compound & space group & case & functional & remark & result \\
\hline
monoclinic PbPtO4 & C2/m, monoclinic & - & r2SCAN+rVV10 & - & me* at 2° from [101] 0.60 m₀; conduction-band effective mass along b 1.0 m₀; electron effective mass me* at 22° from c 1.6 m₀ \\
Li2TlF5 & Cmcm & - & r2SCAN shifted to the HSE06 gap & - & n (E ∥ a, λ = 589 nm) 1.48; n (E ∥ b, λ = 589 nm) 1.50; real part of the refractive index for E ∥ c at 589 nm 1.56 \\
trigonal NaLiTeCl6 & P-31c, trigonal & - & r2SCAN+rVV10 & - & mean Bader charge on sodium atoms 0.89 e; mean Bader charge on lithium atoms 0.91 e; mean Bader charge on tellurium atoms 1.86 e; mean Bader charge on chlorine atoms -0.61 e \\
LuBiO4 & C2/c & - & r2SCAN meta-GGA & - & slope of Eg versus pressure 15.6 meV/GPa; calculated change in band gap per unit volumetric strain -2.28 eV; calculated hydrostatic deformation potential of the lowest direct gap (dE/d ln V) -2.38 eV; hydrostatic bulk modulus 146 GPa \\
monoclinic Na2PaHfSe4 & P2/m, monoclinic & - & r2SCAN meta-GGA & - & unsigned on-site spin magnetic moment (Pa, w/ SOC) 1.11 μB; unsigned on-site spin magnetic moment (Hf, w/ SOC) 0.27 μB \\
monoclinic C6H4Br2O2S & Cc, monoclinic & - & r2SCAN+rVV10 & - & energy above the convex hull 357 meV atom⁻¹; atomisation energy per atom 4.60 eV/atom; crystallographic density Dx 2.50 g cm⁻³ \\
Rb2UNbO6 & Fm-3m & - & r2SCAN+U & - & cell volume per atom 14.7 Å³/atom \\
Ba2Zn2In & Cmmm & - & r2SCAN meta-GGA & - & imaginary part of the dielectric constant due to interband transitions at 3 eV 5.7; imaginary part of the dielectric constant due to interband transitions at 5 eV 3.3 \\
monoclinic Na3Tm2InSe6 & C2/m, monoclinic & V_Tm defect & r2SCAN+rVV10 with HSE06 band edges & further charges may be stable & 300 K emission peak width (FWHM) for capture of a CBM electron by the -2 charge state 0.34 eV \\
monoclinic Bi6ZnO7(PO4)2 & C2, monoclinic & F_O defect, Wyckoff position 4c at (0.07, 0.91, 0.71), growth conditions giving the defect its lowest formation energy & r2SCAN with HSE06 band edges & - & energy of formation for net charge +1 with the electron chemical potential at the VBM -2.47 eV; energy of formation for net charge -1 with the electron chemical potential at the VBM 4.86 eV \\
Na2Fe(SO4)2·2H2O & P21/c & - & r2SCAN+U & - & energy above the convex hull 0.0 meV atom⁻¹; crystallographic density Dx 2.83 g cm⁻³ \\
rhombohedral Ca2BN2Br & R-3m, rhombohedral & using the Ca2BN2Cl cell parameters & r2SCAN meta-GGA & - & mean nearest-neighbor separation 1.951 Å; Br-site bond length averaged over the 6 nearest neighbours 3.035 Å \\